With r²SCAN+rVV10, we obtain for C18H17NO3S [P-1] an electric field gradient Vzz at N of -6.92 ×10²¹ V/m², an EFG asymmetry (N) of 0.58, an absolute value of eQV_zz/h at the nitrogen nucleus of 3.42 MHz, a highest N NQR frequency of 3.06 MHz, an electric field gradient Vzz at S of -23.9 ×10²¹ V/m² and an EFG asymmetry (S) of 0.66.
With r²SCAN, we obtain for YPt6Ga [P4/mmm] an electric field gradient Vzz at Y of 0.56 ×10²¹ V/m², an EFG asymmetry (Y) of 0.00, an electric field gradient Vzz at Ga of -1.23 ×10²¹ V/m², an EFG asymmetry (Ga) of 0.00, an absolute value of eQV_zz/h at the gallium nucleus of 5.07 MHz and a highest Ga NQR frequency of 2.54 MHz.
With r²SCAN+rVV10, we obtain for BaSr3Ir2 [C2/m] an electric field gradient Vzz at Ba of -9.20 ×10²¹ V/m², an absolute value of eQV_zz/h at the barium nucleus of 52.5 MHz and a highest Ba NQR frequency of 26.9 MHz.
With r²SCAN, we obtain for BaMgO7Te2 [Ama2] an electric field gradient Vzz at Ba of -9.97 ×10²¹ V/m², an EFG asymmetry (Ba) of 0.80, an absolute value of eQV_zz/h at the barium nucleus of 56.9 MHz, a highest Ba NQR frequency of 31.4 MHz, an electric field gradient Vzz at Mg of 1.90 ×10²¹ V/m² and an EFG asymmetry (Mg) of 0.23.
Calculations on La4BiSeS2 [P2/m] with r²SCAN+rVV10 yield an electric field gradient Vzz at Bi of -2.09 ×10²¹ V/m², an EFG asymmetry (Bi) of 0.37, an absolute value of eQV_zz/h at the bismuth nucleus of 21.3 MHz, a highest Bi NQR frequency of 3.51 MHz, an electric field gradient Vzz at Se of -2.09 ×10²¹ V/m² and an EFG asymmetry (Se) of 0.75.
With r²SCAN, we obtain for CoS2V [Pnma] an electric field gradient Vzz at Co of 5.41 ×10²¹ V/m², an EFG asymmetry (Co) of 0.90, an absolute value of eQV_zz/h at the cobalt nucleus of 55.0 MHz, a highest Co NQR frequency of 10.8 MHz, an electric field gradient Vzz at V of 2.02 ×10²¹ V/m² and an EFG asymmetry (V) of 0.85.
Calculations on Al4AuSr [Cmcm] with r²SCAN yield an electric field gradient Vzz at Sr of 4.56 ×10²¹ V/m², an EFG asymmetry (Sr) of 0.10, an absolute value of eQV_zz/h at the strontium nucleus of 33.6 MHz and a highest Sr NQR frequency of 5.60 MHz.
Calculations on AlB2-type scandium diboride with r²SCAN yield an electric field gradient Vzz at Sc of 1.13 ×10²¹ V/m², an EFG asymmetry (Sc) of 0.00, an absolute value of eQV_zz/h at the scandium nucleus of 6.03 MHz, a highest Sc NQR frequency of 1.29 MHz, an electric field gradient Vzz at B of 0.52 ×10²¹ V/m² and an EFG asymmetry (B) of 0.00.
Calculations on HfO2 [P21212] with r²SCAN yield an electric field gradient Vzz at Hf of 34.4 ×10²¹ V/m², an EFG asymmetry (Hf) of 0.33, an absolute value of eQV_zz/h at the hafnium nucleus of 2804 MHz and a highest Hf NQR frequency of 594 MHz.
With r²SCAN+rVV10, we obtain for C13H16AgClN2 [P-1] an electric field gradient Vzz at Ag of -24.4 ×10²¹ V/m², an EFG asymmetry (Ag) of 0.50, an electric field gradient Vzz at Cl of 7.86 ×10²¹ V/m², an EFG asymmetry (Cl) of 0.48, an absolute value of eQV_zz/h at the chlorine nucleus of 15.5 MHz and a highest Cl NQR frequency of 8.05 MHz.
Calculations on YIrB4 [Cmmm] with r²SCAN yield an electric field gradient Vzz at Y of 1.21 ×10²¹ V/m².
Calculations on Pd3Pt2Bi2 [C2/m] with r²SCAN yield an electric field gradient Vzz at Bi of -7.65 ×10²¹ V/m², an EFG asymmetry (Bi) of 0.68, an absolute value of eQV_zz/h at the bismuth nucleus of 78.1 MHz and a highest Bi NQR frequency of 12.5 MHz.
Calculations on Sb3Se8ThTl3 [R-3m] with r²SCAN+rVV10 yield an electric field gradient Vzz at Tl of -6.80 ×10²¹ V/m², an EFG asymmetry (Tl) of 0.06, an electric field gradient Vzz at Th of 10.1 ×10²¹ V/m², an EFG asymmetry (Th) of 0.00, an absolute value of eQV_zz/h at the thorium nucleus of 762 MHz and a highest Th NQR frequency of 229 MHz.
With r²SCAN, we obtain for O6TlUV [C2] an electric field gradient Vzz at Tl of -5.57 ×10²¹ V/m², an EFG asymmetry (Tl) of 0.13, an electric field gradient Vzz at U of 76.0 ×10²¹ V/m², an EFG asymmetry (U) of 0.65, an electric field gradient Vzz at V of 5.69 ×10²¹ V/m² and an EFG asymmetry (V) of 0.53.
Calculations on GaIr3La3 [Cmcm] with r²SCAN yield an electric field gradient Vzz at Ga of 13.3 ×10²¹ V/m², an EFG asymmetry (Ga) of 0.22, an absolute value of eQV_zz/h at the gallium nucleus of 55.1 MHz and a highest Ga NQR frequency of 27.8 MHz.
With r²SCAN+U, we obtain for FeO6RhSr [P312] an electric field gradient Vzz at Sr of -3.66 ×10²¹ V/m², an EFG asymmetry (Sr) of 0.00, an absolute value of eQV_zz/h at the strontium nucleus of 27.0 MHz, a highest Sr NQR frequency of 4.50 MHz, an electric field gradient Vzz at Fe of 2.15 ×10²¹ V/m² and an EFG asymmetry (Fe) of 0.00.
With r²SCAN+U+rVV10, we obtain for C7H14MnO12 [P-1] an electric field gradient Vzz at Mn of -0.98 ×10²¹ V/m², an EFG asymmetry (Mn) of 0.53, an absolute value of eQV_zz/h at the manganese nucleus of 7.82 MHz and a highest Mn NQR frequency of 2.23 MHz.
With r²SCAN, we obtain for ScCo3Si7 [R-3c] an electric field gradient Vzz at Sc of 1.86 ×10²¹ V/m², an EFG asymmetry (Sc) of 0.00, an absolute value of eQV_zz/h at the scandium nucleus of 9.92 MHz, a highest Sc NQR frequency of 2.13 MHz, an electric field gradient Vzz at Co of -4.86 ×10²¹ V/m² and an EFG asymmetry (Co) of 0.39.
With r²SCAN+rVV10, we obtain for AlNb2Te4 [P21/c] an electric field gradient Vzz at Al of -3.76 ×10²¹ V/m², an EFG asymmetry (Al) of 0.67, an absolute value of eQV_zz/h at the aluminum nucleus of 13.3 MHz and a highest Al NQR frequency of 3.73 MHz.
Calculations on AlNb4Sb2 [I4/mcm] with r²SCAN yield an electric field gradient Vzz at Nb of 5.26 ×10²¹ V/m², an EFG asymmetry (Nb) of 0.91, an absolute value of eQV_zz/h at the niobium nucleus of 40.7 MHz, a highest Nb NQR frequency of 6.30 MHz, an electric field gradient Vzz at Al of 0.90 ×10²¹ V/m² and an EFG asymmetry (Al) of 0.00.
With r²SCAN+U, we obtain for FeO6Sr2Zr [P4/mmm] an electric field gradient Vzz at Zr of 13.0 ×10²¹ V/m², an EFG asymmetry (Zr) of 0.00, an absolute value of eQV_zz/h at the zirconium nucleus of 55.4 MHz and a highest Zr NQR frequency of 16.6 MHz.
With r²SCAN, we obtain for CGaTaV [P-6m2] an electric field gradient Vzz at Ta of 12.5 ×10²¹ V/m², an EFG asymmetry (Ta) of 0.01, an absolute value of eQV_zz/h at the tantalum nucleus of 961 MHz, a highest Ta NQR frequency of 206 MHz, an electric field gradient Vzz at V of 0.87 ×10²¹ V/m² and an EFG asymmetry (V) of 0.01.
Calculations on chromium carbodiimide [R-3c] with r²SCAN yield an electric field gradient Vzz at N of -1.63 ×10²¹ V/m², an EFG asymmetry (N) of 0.90, an absolute value of eQV_zz/h at the nitrogen nucleus of 0.804 MHz and a highest N NQR frequency of 0.785 MHz.
Calculations on Ca3Rh2Sr2 [C2/m] with r²SCAN yield an electric field gradient Vzz at Sr of 2.85 ×10²¹ V/m², an EFG asymmetry (Sr) of 0.64, an absolute value of eQV_zz/h at the strontium nucleus of 21.0 MHz, a highest Sr NQR frequency of 3.39 MHz, an electric field gradient Vzz at Rh of 2.30 ×10²¹ V/m² and an EFG asymmetry (Rh) of 0.81.
With r²SCAN+U, we obtain for CsF6MoPb [Imma] an electric field gradient Vzz at Mo of 9.80 ×10²¹ V/m², an EFG asymmetry (Mo) of 0.06, an absolute value of eQV_zz/h at the molybdenum nucleus of 5.21 MHz and a highest Mo NQR frequency of 1.56 MHz.
Calculations on Ag6Al3Sr2 [R-3c] with r²SCAN yield an electric field gradient Vzz at Sr of 1.98 ×10²¹ V/m², an EFG asymmetry (Sr) of 0.00, an absolute value of eQV_zz/h at the strontium nucleus of 14.6 MHz, a highest Sr NQR frequency of 2.44 MHz, an electric field gradient Vzz at Ag of 10.3 ×10²¹ V/m² and an EFG asymmetry (Ag) of 0.72.
Calculations on MoNb3S6 [P6322] with r²SCAN yield an electric field gradient Vzz at Mo of 9.82 ×10²¹ V/m², an EFG asymmetry (Mo) of 0.10, an absolute value of eQV_zz/h at the molybdenum nucleus of 5.23 MHz, a highest Mo NQR frequency of 1.56 MHz, an electric field gradient Vzz at S of 2.35 ×10²¹ V/m² and an EFG asymmetry (S) of 0.35.
Calculations on Br3FMnTl2 [Immm] with r²SCAN+U+rVV10 yield an electric field gradient Vzz at Tl of 2.33 ×10²¹ V/m², an EFG asymmetry (Tl) of 0.41, an electric field gradient Vzz at Mn of -6.78 ×10²¹ V/m², an EFG asymmetry (Mn) of 0.13, an absolute value of eQV_zz/h at the manganese nucleus of 54.1 MHz and a highest Mn NQR frequency of 16.2 MHz.
With r²SCAN, we obtain for MnPt5Zn2 [I4/mmm] an electric field gradient Vzz at Zn of -1.86 ×10²¹ V/m² and an EFG asymmetry (Zn) of 0.00.
Calculations on AlHgInSe2Te2 [P1] with r²SCAN+rVV10 yield an electric field gradient Vzz at In of 1.31 ×10²¹ V/m², an EFG asymmetry (In) of 0.59, an absolute value of eQV_zz/h at the indium nucleus of 24.5 MHz, a highest In NQR frequency of 3.97 MHz, an electric field gradient Vzz at Al of -0.72 ×10²¹ V/m² and an EFG asymmetry (Al) of 0.41.
With r²SCAN+rVV10, we obtain for ordered Sn0.5Ge0.5As0.5P0.5 [P3m1] an electric field gradient Vzz at As of -3.08 ×10²¹ V/m², an EFG asymmetry (As) of 0.00, an absolute value of eQV_zz/h at the arsenic nucleus of 23.1 MHz, a highest As NQR frequency of 11.6 MHz, an electric field gradient Vzz at P of 3.12 ×10²¹ V/m² and an EFG asymmetry (P) of 0.00.
Calculations on CrGaO6Rh [P42nm] with r²SCAN yield an electric field gradient Vzz at Ga of 2.12 ×10²¹ V/m², an EFG asymmetry (Ga) of 0.88, an absolute value of eQV_zz/h at the gallium nucleus of 8.75 MHz, a highest Ga NQR frequency of 4.91 MHz, an electric field gradient Vzz at Cr of -5.81 ×10²¹ V/m² and an EFG asymmetry (Cr) of 0.93.